DFT results

| Compound | Space group | Case | Functional | Remark | net spin moment [μ_B/atom] |
|---|---|---|---|---|---|
| CrOCl | Pmmn | - | PBEsol | in its own antiferromagnetic order | 0.00 |
| BaCdPF | P4/nmm | - | r2SCAN+rVV10 | - | 0.00 |
| NbCo₂Al₃ intermetallic | P4/mmm | - | r2SCAN | - | 0.00 |
| ScCo2Ga4 | I4/mmm | at 8 GPa | MS0 | - | 0.34 |
| rubidium plutonium niobium oxide Rb₃PuNb₂O₈ | P3̄m1 | - | r2SCAN+U | - | 0.00 |
| rubidium sodium vanadium chloride RbNa₂VCl₆ | R3 | - | r2SCAN+U+rVV10 | - | 0.20 |
| CuAu-type In₀.₅Ga₀.₅P | - | - | r2SCAN | - | 0.00 |
| VPd3 | Pm-3m | - | LAK | not the ground state; doubtful | 0.37 |
| C₁₇H₁₁CoN₃O₄ | Pc | - | r2SCAN+rVV10 | - | 0.08 |
| CrRh₅ intermetallic | Cmmm | (010) surface, 5.6 Å thick | r2SCAN | doubtful | 0.19 |
| WVS2Se2 | P-6m2 | - | r2SCAN | - | 0.16 |
| marcasite-type NaO₂ | - | - | r2SCAN | - | 0.00 |
| CsGa(SeO₄)₂ | C2/m | - | r2SCAN+rVV10 | - | 0.00 |
| strontium cobalt uranium oxide Sr₂CoUO₆ | P2₁/c | - | r2SCAN+U | - | 0.00 |
| Ca2CoRhO6 | P-1 | - | r2SCAN | - | 0.20 |
| AcFeGe2 | Cmcm | - | r2SCAN | - | 0.00 |
| GdZrF7 | P21 | - | r2SCAN | - | 0.00 |
| ordered Ta₀.₇₅Nb₀.₂₅Co₂Ga | Pm3̄m | spins antiparallel between neighbouring (111) planes | MS-B86bl | - | 0.00 |
| Ti6Sb2N | P-3m1 | - | r2SCAN | - | 0.03 |
| PrAuPb | P63mc | - | PBEsol+SOC | - | 0.71 |
| Fe2Pt2PdMn2Ni | C2/m | - | r2SCAN | - | 2.05 |
| Zr₅FeAu₂ intermetallic | I4/mcm | - | r2SCAN | - | 0.00 |
| Mg₂Zr₂(TeO₆)(BO₃)₂ | R3 | - | r2SCAN | - | 0.00 |
| weberite Pb₂Sb₂O₇ | Ima2 | - | r2SCAN | - | 0.00 |